First-principles data

formula & symmetry & system & functional & remark & result & lab value \\
\hline
Ca3Pt & No. 63 & - & r²SCAN+rVV10 & - & formation energy per atom -0.60 eV atom⁻¹ & - \\
Au2AgIn & No. 139 & - & r2SCAN meta-GGA & - & ħω_p 8.73 eV; Fermi velocity v_F (rms) 14.2 ×10⁵ m/s; figure of merit ρ_0λ 9.20 ×10⁻¹⁶ Ω m²; ω_p,min 8.58 eV; maximum plasma frequency 9.03 eV; ρλ product along the best axis 8.63 ×10⁻¹⁶ Ω m² & - \\
Mg2HfO4 & No. 12 & -0.75% (100) biaxial strain & r²SCAN50 & - & calculated lowest direct band-gap energy E_dir 8.804 eV & - \\
BaSn2F11 & No. 65 & - & r2SCAN meta-GGA & - & B_0 42 GPa & - \\
TiTa2Mn3 & P4/mmm & - & r2SCAN meta-GGA & - & 400–700 nm absorption cross section per volume of a sphere in water in the small-particle limit 6.9 μm²/μm³; 700–1350 nm absorption cross section per volume of a sphere in water in the small-particle limit 4.3 μm²/μm³ & - \\
Tl2InPuS4 & No. 10 & - & r²SCAN+rVV10 & - & average volume per atom 25.5 Å³ per atom & - \\
lead zirconate & No. 38 & - & r2SCAN meta-GGA & - & refractive index n_a (E ∥ a) 2.377; refractive index n_b (E ∥ b) 2.355; n_c 2.293 & PbZrO3 (Pbam): refractive index = 2.16 (at 589 nm, least principal value), refractive index = 2.18 (at 589 nm, middle principal value) \\
LiYbSb & Pnma & - & r2SCAN meta-GGA & - & average volume per atom 23.7 Å³ per atom & - \\
Pt5In & - & (010)-oriented film, ~12 Å thick & HSE06 hybrid DFT & - & work function 5.55 eV & - \\
Mg2TeI2 & No. 160 & - & r²SCAN with the gap of HSE06, with independent particles & - & film k at 193 nm 2.01; film refractive index at 193 nm 2.95 & - \\
GdRh2B2C & I4/mmm & 155Gd Mössbauer spectrum & r2SCAN meta-GGA & - & isomer shift δ at the Gd site referred to a source embedded in SmPd3 0.59 mm/s; Gd quadrupole coupling constant 0.46 mm/s; Gd-site V_zz 1.04 ×10²¹ V/m²; EFG asymmetry parameter η at the Gd site 0.00 & - \\
Ca3YRhO6 & No. 167 & - & r2SCAN meta-GGA & - & frequency of the strongest IR mode 403 1/cm; maximum IR mode intensity 1440 km/mol; total IR intensity 7453 km/mol; highest infrared-active longitudinal optical mode frequency 638 1/cm & - \\
VNCl4 & No. 2 & - & r²SCAN+U+rVV10 & - & n-type DOS effective mass 16 m₀; effective density of states at the conduction band edge at 300 K 1.6e+21 per cm³; energy separation to the next conduction band 0.01 eV; m_h* 2.5 m₀; m_h* (DOS) 2.8 m₀; effective density of states at the valence band edge at 300 K 1.2e+20 per cm³ & - \\
Ti6In2O & No. 225 & - & r²SCAN+rVV10 & - & calculated E_gap 0.16 eV & - \\
NaBiCu2O4 & No. 129 & - & HSE06 hybrid DFT & - & max abs(m) in Cu atomic spheres 0.69 μB & - \\
Hf3Co2Cu3 & P-62m & - & r2SCAN meta-GGA & - & net magnetic moment μ 0.00 Bohr magnetons per atom & - \\
Sr2Co(OH)6 & No. 14 & - & r²SCAN+U and HSE06 & - & static dielectric constant ε_0 11.7 & - \\
TaTiPtSe6 & Cm & - & r²SCAN+rVV10 & - & average DOS within approximately ±0.2 eV of the Fermi level 0.514 states/eV per atom & - \\
Y6BS5 & No. 12 & - & r2SCAN meta-GGA & - & ħω_p 4.40 eV; Fermi velocity v_F (rms) 6.95 ×10⁵ m/s; figure of merit ρ_0λ 18.2 ×10⁻¹⁶ Ω m²; ω_p,min 4.30 eV; maximum plasma frequency 4.53 eV; ρλ product along the best axis 16.9 ×10⁻¹⁶ Ω m² & - \\
HZO & No. 4 & - & r2SCAN meta-GGA & - & modulus of elasticity in shear 112 GPa; Young modulus 287 GPa; Poisson's coefficient ν 0.28; mass density 8.20 g/cm³; B 213 GPa; Ranganathan–Ostoja-Starzewski anisotropy index 0.19 & - \\
KFeBr3 & No. 62 & for T = 300 K & r²SCAN+U+rVV10 & - & grain-interior phonon thermal conductivity parallel to a at 100 nm grain size 0.60 W/(m K); κ_L along b in a single 100 nm grain 1.4 W/(m K); κ_L along c in a single 100 nm grain 0.53 W/(m K) & - \\
SrTiGeO5 & No. 14 & - & r2SCAN meta-GGA & - & magnitude of e²qQ/h at the Ti site 50.4 MHz; position of the highest-frequency peak in the titanium NQR spectrum 10.7 MHz; Ge-site V_zz 1.71 ×10²¹ V/m²; EFG asymmetry parameter η at the Ge site 0.62; magnitude of e²qQ/h at the Ge site 8.10 MHz; position of the highest-frequency peak in the germanium NQR spectrum 1.31 MHz & - \\
a-B0.7Dy0.3O1.5 on a Si substrate & - & - & dielectric-dependent PBE0 & a learned potential made the glass; this method failed its lab check; 4f levels left out & calculated forbidden gap width of the dielectric 8.078 eV & - \\
SrAg2P2 & No. 139 & - & r2SCAN meta-GGA & - & Sr-site V_zz 0.17 ×10²¹ V/m²; EFG asymmetry parameter η at the Sr site 0.00; magnitude of e²qQ/h at the Sr site 1.22 MHz; position of the highest-frequency peak in the strontium NQR spectrum 0.204 MHz; Ag-site V_zz -1.69 ×10²¹ V/m²; EFG asymmetry parameter η at the Ag site 0.00 & - \\
Cu3PSe4 & Pmn21 & - & HSE06 + spin-orbit coupling & - & carrier concentration n = p in the undoped material at 600 K 1.8e+15 per cm³; carrier concentration n = p in the undoped material at 900 K 1.3e+17 per cm³ & - \\
AgCuAl2Te4 & No. 121 & - & r2SCAN meta-GGA & - & powder SHG coefficient 33.4 pm/V; largest second-harmonic generation d coefficient for all-parallel polarisations 45.7 pm/V; nonlinear optical Miller delta δ_M 0.091 pm/V & - \\
aluminum oxyiodide & No. 29 & - & r²SCAN+rVV10 & - & formation energy per atom -2.13 eV atom⁻¹ & - \\
Al(IO3)3 & P63 & electrons & HSE06 + spin-orbit coupling & - & thermoelectric power (TEP) at 900 K with doping of 1e+18 per cubic centimetre -709 μV/K; thermoelectric power (TEP) at 900 K with doping of 1e+19 per cubic centimetre -511 μV/K; thermoelectric power (TEP) at 900 K with doping of 1e+20 per cubic centimetre -316 μV/K; thermoelectric power (TEP) at 900 K with doping of 1e+21 per cubic centimetre -142 μV/K & - \\
Cs2PbPuO6 & No. 12 & - & r2SCAN meta-GGA & - & magnitude of the Pu spin magnetic moment with spin-orbit coupling 1.08 μB & - \\
HgSnSe & P3m1 & holes & r²SCAN + spin-orbit coupling & The undoped crystal's own electrons and holes change the coefficient by 10 μV/K or more up to 10²⁰ per cm³ at 300 K, up to 10²¹ at 600 K and up to 10²¹ at 900 K, and the second set's often at heavier doping and lower temperature too. Those values, of which some even have their sign reversed, hang on the overlap, and on giving electrons and holes the same relaxation time. r2SCAN can close a real gap. HSE06 gives these bands no gap & thermoelectric power (TEP) at 300 K with doping of 1e+18 per cubic centimetre -14 μV/K; thermoelectric power (TEP) at 300 K with doping of 1e+19 per cubic centimetre -13 μV/K; thermoelectric power (TEP) at 300 K with doping of 1e+20 per cubic centimetre -7 μV/K; thermoelectric power (TEP) at 300 K with doping of 1e+21 per cubic centimetre 24 μV/K & - \\
LiTiIrSi & No. 216 & - & HSE06 hybrid DFT & - & formation energy per atom -1.01 eV atom⁻¹ & - \\
barium hexaboride & No. 221 & (211) slab & r²SCAN+rVV10 & - & surface energy per unit area 2.44 J/m2 & - \\